Computed values

When MnS2 [C2/m] is calculated with r2SCAN+rVV10, the largest spin moment within a sphere is 2.92 μB. In experiments on MnS2 (pyrite, Pa-3), the ordered moment is 5 μB (for Mn).
We ran HSE06 hybrid DFT on Te4 V5 [C2/m] and found that its calculated band gap is 0.06 eV.
When electrons in cubic KCdF3 [Pm-3m] is calculated with HSE06 + spin-orbit coupling, the Seebeck coefficient at 900 K (doping 1e+18 per cm³) is -539 μV/K, the Seebeck coefficient at 900 K (doping 1e+19 per cm³) is -342 μV/K and the Seebeck coefficient at 900 K (doping 1e+20 per cm³) is -159 μV/K.
When C10H17BN4O5 [P21] is calculated with r2SCAN+rVV10, the electron density of states mass is 12 m_e, the effective density of conduction states at 300 K is 1e+21 per cm³, the distance to the next conduction band is 0.00 eV, the hole density of states mass is 24 m_e, the effective density of valence states at 300 K is 2.9e+21 per cm³ and the distance to the next valence band is 0.00 eV.
We ran AFQMC on cohesion (with the RPA's size correction) on Ge1 Mg2 N4 Sn1 [Pc] and found that its cohesive energy by AFQMC is 4.384 eV per atom and its share of the cohesive energy that comes from correlation is 47 %.
We ran r2SCAN+rVV10 with HSE06 band edges on Fm-3m Pt(110) on Fddd Sc2Te3(001) (remark: this method failed a lab check: a barrier's change between two metals on one substrate) and found that its electron barrier is 0.286 eV and its hole barrier is 0.0425 eV.
We ran r2SCAN with HSE06 band edges on Ta2B on GaN(000-1) (remark: this method failed its lab check) and found that its electron barrier is 0.53 eV and its hole barrier is 2.63 eV.
When electrons in C2 N2 S2 Sr1 [C2/c] is calculated with r2SCAN + spin-orbit coupling, the highest power factor over relaxation time (300 K) is 21 ×10¹⁰ W/(m K² s), the highest power factor over relaxation time (600 K) is 31 ×10¹⁰ W/(m K² s) and the highest power factor over relaxation time (900 K) is 38 ×10¹⁰ W/(m K² s).
We ran r2SCAN meta-GGA on Nb2 P2 V3 [C2/m] and found that its interband ε2 (3 eV) is 19 and its interband ε2 (5 eV) is 9.9.
When linzhiite (FeSi2) is calculated with r2SCAN meta-GGA (remark: without LO-TO splitting), the highest zone-center phonon is 557 cm-1.
We ran PBEsol+DMFT at 600 K on Hf3 N4 Ti1 [R-3m] and found that its magnetic ions' share of the states at the poorer edge of the gap by DMFT, taken as 0 if there is no gap or a wide band sets it is 0.00 %.
When Ba1 Gd1 O3 [R-3c] is calculated with r2SCAN meta-GGA, the unscreened plasma energy of free electrons is 3.04 eV, the lowest plasmon is 2.31 eV, the width of clear window above plasmon is 3.47 eV, the plasmonic quality −ε1/ε2 at 633 nm is 1.0, the sunlight absorbed by an opaque piece is 52 % and the daylight through a 10 nm film is 93 %.